Calculated properties

[r2SCAN meta-GGA] stannite Cu₂HgGeTe₄ (I-42m), fixed Cu₂HgSnTe₄ cell (remark: without LO-TO splitting): highest zone-center phonon = 205 cm-1
[r2SCAN meta-GGA] MgZrAu2 (P4/mmm): mean Bader charge (Mg) = 1.60 e, mean Bader charge (Zr) = 1.56 e, mean Bader charge (Au) = -1.58 e
[v2-sregTM] Pt₂Ag₃ (101) surface (I4/mmm), 8.3 Å thick layer: density of states within about 0.2 eV of the Fermi level = 0.520 states/eV per atom
[r²SCAN+U+rVV10] KMnVCl₆ (P312): field gradient Vzz (K) = -1.23 ×10²¹ V/m², field gradient's asymmetry (K) = 0.00, quadrupole coupling size (K) = 1.80 MHz, highest NQR line (K) = 0.899 MHz, field gradient Vzz (Mn) = 0.80 ×10²¹ V/m², field gradient's asymmetry (Mn) = 0.00
[HSE12s] BaSi₄O₉ (P-6c2), manganese-for-silicon substitution (6-fold site), sublattice concentration 1/8: theoretical widest gap near the Fermi level = 4.515 eV, theoretical gap between filled and empty levels = 4.515 eV, net spin moment of the cell = 3 μB, largest spin moment on one atom = 2.782 μB
[r²SCAN with spin–orbit coupling] Ge₅SeS₄ (C2/m) (remark: The undoped crystal's own electrons and holes change the coefficient by 10 μV/K or more up to 10¹⁸ per cm³ at 300 K, up to 10¹⁹ at 600 K and up to 10¹⁹ at 900 K, and the second set's often at heavier doping and lower temperature too. Those values hang on the gap, and on giving electrons and holes the same relaxation time. r2SCAN usually makes a gap too narrow. HSE06 gives these bands a gap of 0.14 eV): undoped conductivity over relaxation time (best conducting, 300 K) = 1.2 ×10¹⁸ per Ω m s, undoped conductivity over relaxation time (best conducting, 600 K) = 3.9 ×10¹⁸ per Ω m s, undoped conductivity over relaxation time (best conducting, 900 K) = 7.9 ×10¹⁸ per Ω m s, undoped conductivity over relaxation time (second, 300 K) = 1.1 ×10¹⁸ per Ω m s, undoped conductivity over relaxation time (second, 600 K) = 3.7 ×10¹⁸ per Ω m s, undoped conductivity over relaxation time (second, 900 K) = 7.9 ×10¹⁸ per Ω m s
[HSE06 hybrid DFT] Ta₂CuRuNi₂Ga₂ (C222) (remark: without LO-TO splitting): highest zone-center phonon = 247 cm-1
[r2SCAN meta-GGA] Sc₄Rh₃Al (P4/mmm): field gradient Vzz (Sc) = 0.87 ×10²¹ V/m², field gradient's asymmetry (Sc) = 0.12, quadrupole coupling size (Sc) = 4.64 MHz, highest NQR line (Sc) = 0.993 MHz, field gradient Vzz (Al) = 0.15 ×10²¹ V/m², field gradient's asymmetry (Al) = 0.00
[r2SCAN meta-GGA] MgCu2-type LuAl₂ (111) surface, outermost layer Lu, subsurface Al: work function = 3.44 eV
[r²SCAN+U+rVV10] Rb2KTiCl6 (Immm): Curie Weiss temperature = -0.51 K
[r2SCAN meta-GGA] YbCuSi (0001) surface (P6₃/mmc), outermost layer CuSi, subsurface Yb and, on the other side, outermost layer Yb, subsurface CuSi: mean surface energy = 1.52 J/m², mean tensile surface stress averaged over directions = -0.5 N/m
[r2SCAN meta-GGA] Ag₁₅Al₄Sn (P4/mmm): permittivity at 633 nm (ε1) = -18, permittivity at 633 nm (ε2) = 10
[r²SCAN+rVV10] SrEuZnTe₃ (Cmcm): band centre from the valence band top (filled shells, Te 5s) = -11.96 eV, electrons per atom (filled shells, Te 5p) = 4.9, band centre from the valence band top (filled shells, Te 5p) = -3.35 eV
[r²SCAN with spin–orbit coupling] chalcopyrite CuAlSe2 (I-42d), holes: highest power factor over relaxation time (300 K) = 14 ×10¹⁰ W/(m K² s), highest power factor over relaxation time (600 K) = 39 ×10¹⁰ W/(m K² s), highest power factor over relaxation time (900 K) = 55 ×10¹⁰ W/(m K² s)
[r2SCAN meta-GGA] Hf₄AgIn₃ (I4/mmm): shear modulus = 49.7 GPa, Young's modulus = 130 GPa, Poisson ratio = 0.30, density = 11.6 g/cm³, hydrostatic bulk modulus = 110 GPa, universal anisotropy index = 0.75
[r²SCAN+rVV10] rhombohedral NiS(10-11)/tetragonal MoO₂(101) interface: shortest distance across = 1.88 Å
[r²SCAN+rVV10] orthorhombic NiGe(101)/hexagonal V₂AlC(0001) interface: work of separation = 4.48 J/m², shortest distance across = 2.42 Å, contact potential = 0.08 eV
[r2SCAN meta-GGA] LaYZnAl₃ (R3m): bulk modulus = 73 GPa
[HSE06 hybrid DFT] NaLa₂CuGa₂Ta₂O₁₂ (P4₂/n): theoretical least direct gap = 2.88 eV, theoretical band gap with spin-orbit coupling = 2.81 eV
[r2SCAN meta-GGA] Sr₂Ir₂Zn₃Ga (Cm), 193Ir Mössbauer parameters: mean isomer shift against Ir metal = 0.90 mm/s
[r2SCAN meta-GGA] Ba₂CaMg₉ (R-3m): field gradient Vzz (Ba) = -3.51 ×10²¹ V/m², field gradient's asymmetry (Ba) = 0.00, quadrupole coupling size (Ba) = 20.0 MHz, highest NQR line (Ba) = 10.0 MHz, field gradient Vzz (Ca) = 0.70 ×10²¹ V/m², field gradient's asymmetry (Ca) = 0.00
[r2SCAN meta-GGA] Ti₂FeNiSb₂ (R3m): highest polar longitudinal frequency = 338 cm-1
[r2SCAN meta-GGA] Fe₃Pt₄Cu₂ (C2/m): elastic constant (C11) = 314 GPa, elastic constant (C12) = 165 GPa, elastic constant (C13) = 143 GPa, elastic constant (C22) = 282 GPa, elastic constant (C23) = 176 GPa, elastic constant (C33) = 300 GPa
[r2SCAN meta-GGA] La₂NiAu (Pmc2₁): elastic constant (C44) = 9.5 GPa, elastic constant (C55) = 13.9 GPa, elastic constant (C66) = 19.4 GPa